Computed values

| formula | symmetry | method | remark | result |
|---|---|---|---|---|
| orthorhombic CoLa2O4 | - | r2SCAN+U | - | conventional cell volume 390.0 Å³; number of formula units Z 4 |
| B3 AlSb | - | PET-OMat-S (machine-learned potential) | - | conventional cell volume (8 atoms) 241.8 Å³; volume per atom 30.23 Å³ |
| Sr3Sb2 | #164 | r2SCAN+rVV10 | - | conventional cell volume 190.7 Å³; number of atoms in the cell 5 |
| Al6GaInP4As4 | #44 | PET-OMat-S+D3(BJ) (machine-learned potential) | - | conventional cell volume 706.6 Å³; number of atoms in the cell 32 |
| Hf2N2Se | #194 | PET-OMat-S (machine-learned potential) | - | conventional cell volume 150.5 Å³; number of atoms in the cell 10 |
| In4As3N | #215 | SevenNet-l3i5 (machine-learned potential) | - | conventional cell volume 200.5 Å³; number of atoms in the cell 8 |
| Co2CuScS4 | #123 | SevenNet-0 (machine-learned potential) | doubtful: it relaxed to a cell whose proportions differ from the given one's by over 8% | conventional cell volume 130.2 Å³; number of formula units Z 1 |
| Co4WV3Ge4 | #6 | MACE-MPA-0 (machine-learned potential) | - | conventional cell volume 155.9 Å³; number of formula units Z 1 |
| LaRuSiO | P4/nmm | GGA-PBEsol | - | conventional cell volume 141.1 Å³; number of formula units Z 2 |
| TlPt6NaB2 | #191 | r²SCAN | - | conventional cell volume 150.8 Å³; number of formula units Z 1; volume per atom 15.08 Å³ |
| CoMn3W2 | #166 | SevenNet-0 (machine-learned potential) | - | conventional cell volume (hexagonal axes) 224.9 Å³; number of atoms in the cell 18 |
| Ho4Si2As3 | #164 | r²SCAN | - | conventional cell volume (Z = 1) 199.9 Å³ |
| In3NP2 | P3m1 | LDA | - | conventional cell volume 126.8 Å³; number of formula units Z 1 |
| MoSe2 | P21/m | rev-vdW-DF2 | - | conventional cell volume 127.8 Å³; number of atoms in the cell 6; volume per atom 21.30 Å³ |
| NiTi6Te | #200 | GGA-PBE | - | conventional cell volume (8 atoms) 131.1 Å³ |
| L12 SnPt3 | - | PET-OMAD-S (machine-learned potential) | - | conventional cell volume 64.17 Å³; number of atoms in the cell 4 |